Simulation summary

With r2SCAN+rVV10, we obtain for CaMn2P2 in P-3m1 a unit cell volume of 96.45 Å³ and a number of formula units Z of 1.

With r2SCAN+rVV10, we obtain for wolframite-type MgWO4 in P2/c a unit cell volume of 129.9 Å³ and a number of formula units Z of 2.

Calculations on La2O2Te in I4/mmm with DFT-PBE yield a unit cell volume of 225.7 Å³ and a number of atoms in the cell of 10.

With hybrid DFT (HSE06), we obtain for IrCu2Al in I4/mmm a unit cell volume of 103.7 Å³ and a number of atoms in the cell of 8.

With PBE+D3(BJ), we obtain for SiSe2 in P42/mnm a unit cell volume of 125.3 Å³, a number of formula units Z of 2 and a volume per atom of 20.88 Å³.

With DFT (r2SCAN), we obtain for Ra2PtAu in Amm2 a unit cell volume of 270.2 Å³ and a number of formula units Z of 2.

Calculations on TiNb15 in Pm-3m with DFT-PBEsol yield a unit cell volume (Z = 1) of 279.1 Å³.

With DFT-PBEsol, we obtain for NaLiTaNbO6 in R3 a unit cell volume (hexagonal axes) of 339.3 Å³ and a number of formula units Z of 3.

Calculations on L21 CrCo2Al with DFT-PBEsol yield a unit cell volume of 179.1 Å³ and a number of formula units Z of 4.

Calculations on AgCuAl4 in P4/mmm with DFT-PBEsol yield a unit cell volume (6 atoms) of 101.7 Å³ and a volume per atom of 16.96 Å³.

Calculations on Au2Si in Fm-3m with DFT-PBEsol yield a unit cell volume (12 atoms) of 213.0 Å³.

Calculations on HfCoRu2C in P4/mmm with DFT (r2SCAN) yield a unit cell volume of 63.50 Å³ and a number of formula units Z of 1.